Calculations on ThBa₃Se₇ in Imm2 with r2SCAN+rVV10 yield a unit cell volume of 693.2 Å³, a number of atoms in the cell of 22 and a volume per atom of 31.51 Å³.